Calculated properties

zinc scandium sulfide (ZnSc₂S₄) [Fd-3m] by r2SCAN => αV/3 at 300 K (r2SCAN, full QHA) 8.8 ×10⁻⁶ K⁻¹, absolute ratio of negative- to positive-Grüneisen mode contributions to thermal expansion at 300 K, calculated with r²SCAN 3 %
Pt2HfO6 [P42/mnm] by r2SCAN => αV/3 at 300 K (r2SCAN, full QHA) 2.3 ×10⁻⁶ K⁻¹, absolute ratio of negative- to positive-Grüneisen mode contributions to thermal expansion at 300 K, calculated with r²SCAN 27 %, r2SCAN-calculated κph/CLTE at T = 300 K 8.61 MW/m
stannite ZnCu₂SiTe₄ by r2SCAN+rVV10 => αV/3 at 300 K (r2SCAN, full QHA) 9.8 ×10⁻⁶ K⁻¹, absolute ratio of negative- to positive-Grüneisen mode contributions to thermal expansion at 300 K, calculated with r²SCAN 8 %, adiabatic compression heating coefficient at 300 K calculated with r²SCAN including dispersion 5.6 K/GPa
Li₃YBi₂ intermetallic [P-3m1] by r2SCAN+rVV10 => αV/3 at 300 K (r2SCAN, full QHA) 22.9 ×10⁻⁶ K⁻¹, absolute ratio of negative- to positive-Grüneisen mode contributions to thermal expansion at 300 K, calculated with r²SCAN 0.00 %, adiabatic compression heating coefficient at 300 K calculated with r²SCAN including dispersion 10.94 K/GPa